DFT results

Q: What does HSE06 give for ordered Mg<sub>0.5</sub>Hg<sub>0.5</sub>Te (Aem2, orthorhombic)?
A: The E<sub>form</sub> is -0.65 eV atom⁻¹.

Task: estimate the r2SCAN result for Mg<sub>6</sub>NiCu (Amm2, orthorhombic).
Answer: E<sub>form</sub> 0.01 eV atom⁻¹

Q: What does r2SCAN give for Ti<sub>2</sub>TaB<sub>6</sub> (P6/mmm, hexagonal)?
A: The E<sub>form</sub> is -1.01 eV atom⁻¹.

Task: estimate the r2SCAN result for ordered Cs<sub>0.5</sub>Na<sub>0.5</sub>N<sub>2</sub> (I4<sub>1</sub>/amd, tetragonal).
Answer: E<sub>form</sub> -0.14 eV atom⁻¹

Task: estimate the GAM result for Sn<sub>7</sub>S<sub>5</sub>SeTe (R3m, rhombohedral) (remark: doubtful: it includes the strain energy of another functional's geometry).
Answer: E<sub>form</sub> -0.25 eV atom⁻¹

Task: estimate the r2SCAN result for LaMgZn<sub>2</sub>Si<sub>2</sub> (P-3m1, trigonal).
Answer: E<sub>form</sub> -0.40 eV atom⁻¹

Q: What does PET-MAD-S 1.6 (machine-learned potential) give for Mg<sub>2</sub>AgH<sub>5</sub> (Cmcm, orthorhombic)?
A: The E<sub>form</sub> is 0.00 eV atom⁻¹.

Task: estimate the r2SCAN result for Zn<sub>2</sub>AlO<sub>2</sub>N (Pca2<sub>1</sub>, orthorhombic).
Answer: E<sub>form</sub> -1.67 eV atom⁻¹

Q: What does r2SCAN give for Na<sub>2</sub>MnF<sub>6</sub> (P-31m, trigonal) (spins ferromagnetic)?
A: The E<sub>form</sub> is -2.90 eV atom⁻¹.

Task: estimate the r2SCAN result for IrAgCu<sub>2</sub>Ga<sub>4</sub> (P3m1, trigonal).
Answer: E<sub>form</sub> -0.15 eV atom⁻¹

Task: estimate the r2SCAN result for Sc4Pt3Ga (R-3m).
Answer: E<sub>form</sub> -1.15 eV atom⁻¹

Q: What does r2SCAN+rVV10 give for LaAs2 (P21/c)?
A: The E<sub>form</sub> is -1.25 eV atom⁻¹.

Q: What does r2SCAN+rVV10 give for Rb<sub>3</sub>NpSe<sub>4</sub> (P2/c, monoclinic)?
A: The E<sub>form</sub> is -1.43 eV atom⁻¹.

Task: estimate the LDA result for 1T-stannic selenide.
Answer: E<sub>form</sub> -0.33 eV atom⁻¹
Experimentally, it has a formation enthalpy of -124.7 kJ/mol (298 K).

Task: estimate the PBEsol result for YTaC<sub>2</sub> (R-3m, rhombohedral).
Answer: E<sub>form</sub> -0.57 eV atom⁻¹

Q: What does r2SCAN give for V<sub>6</sub>NiSb (Pm-3, cubic)?
A: The E<sub>form</sub> is -0.12 eV atom⁻¹.

Q: What does r2SCAN give for Lu<sub>2</sub>TiNbO<sub>7</sub> (Cm, monoclinic)?
A: The E<sub>form</sub> is -3.43 eV atom⁻¹.

Q: What does PBEsol give for Rb2ZrClI4Br (I4mm)?
A: The E<sub>form</sub> is -1.57 eV atom⁻¹.

Task: estimate the r2SCAN result for YZrF<sub>7</sub> (P2<sub>1</sub>, monoclinic).
Answer: E<sub>form</sub> -4.22 eV atom⁻¹

Task: estimate the HSE06 result for Ba<sub>3</sub>In<sub>2</sub>Ge<sub>2</sub> (Immm, orthorhombic) (remark: doubtful: it includes the strain energy of another functional's geometry).
Answer: E<sub>form</sub> -0.58 eV atom⁻¹

Task: estimate the PET-OMat-S (machine-learned potential) result for Mn<sub>5</sub>Ga (Cmmm, orthorhombic).
Answer: E<sub>form</sub> -0.05 eV atom⁻¹

Q: What does PBEsol give for Zn<sub>3</sub>Ta<sub>2</sub>O<sub>8</sub> (Cmce, orthorhombic)?
A: The E<sub>form</sub> is -2.12 eV atom⁻¹.

Q: What does r2SCAN give for Cu3ZnTe4 (P-43m)?
A: The E<sub>form</sub> is -0.13 eV atom⁻¹.

Q: What does r2SCAN give for NaTlCaF6 (P42nm)?
A: The E<sub>form</sub> is -2.96 eV atom⁻¹.